Simulation summary

Q: What does r2SCAN, harmonic, at constant volume give for Ti3NbC (C2/m)?
A: The harmonic heat capacity at 298 K by r2SCAN is 105.5 J/(mol K).

Q: What does PBEsol+DMFT give for a (1 0 1) slab of RhSn₂ (I4/mcm) (4.2 Å thick film)?
A: The electronic heat capacity coefficient γ is 5.085 mJ/(mol K²).